(101)-oriented Ni2PdTi3 surface (P4/mmm), 10.8 Å film by HSE06 -> density of states within about 0.2 eV of the Fermi level 0.582 states/eV per atom
TiTa5Ge3 (R3), -0.8% biaxial strain in the (0001) plane by SG4 -> density of states within about 0.2 eV of the Fermi level 0.473 states/eV per atom
WRu8 (I4/mmm), +4.5% shear strain between [001] and [110] by r²SCAN+D3(BJ)+SOC -> density of states within about 0.2 eV of the Fermi level 1.054 states/eV per atom
Nb4V (R-3m) by HSE06 -> density of states within about 0.2 eV of the Fermi level 1.259 states/eV per atom
PtW3 (Pm-3n) by HSE06 -> density of states within about 0.2 eV of the Fermi level 0.671 states/eV per atom
TaHf2B6 (P6/mmm) by WC -> density of states within about 0.2 eV of the Fermi level 0.189 states/eV per atom
AuPtCa2 (Amm2) by optB88-vdW -> density of states within about 0.2 eV of the Fermi level 0.357 states/eV per atom, mean Fermi velocity 6.689 10⁵ m/s
(11-20)-oriented V2Ta2CN3 surface (P3m1), 6.2 Å film by HSE06 -> density of states within about 0.2 eV of the Fermi level 0.211 states/eV per atom
RuCu2 (I4/mmm) by LDA+SOC -> density of states within about 0.2 eV of the Fermi level 0.815 states/eV per atom, mean Fermi velocity 4.126 10⁵ m/s
(110)-oriented HfScP2 surface (I4_1/amd), 9.2 Å film by optB86b-vdW -> density of states within about 0.2 eV of the Fermi level 0.364 states/eV per atom
ScCo2 (Fd-3m) by PBEsol+SOC -> density of states within about 0.2 eV of the Fermi level 1.302 states/eV per atom, largest spin moment on one atom 0.779 μB, largest orbital moment on one atom, in size 0.051 μB
VPd2Au2 (I4/mmm) by optB88-vdW -> density of states within about 0.2 eV of the Fermi level 0.872 states/eV per atom
ZnIrSr2 (Amm2) by HSE06 -> density of states within about 0.2 eV of the Fermi level 0.413 states/eV per atom, mean Fermi velocity 4.697 10⁵ m/s
Pt2SrP2 (I4/mmm) by r2SCAN -> density of states within about 0.2 eV of the Fermi level 0.365 states/eV per atom
(10-10)-oriented In2La3Ge surface (P-3m1), 4.7 Å film by r2SCAN -> density of states within about 0.2 eV of the Fermi level 1.050 states/eV per atom
ordered YAs0.5Sb0.5 (P4/mmm) by sX-LDA -> density of states within about 0.2 eV of the Fermi level 0.082 states/eV per atom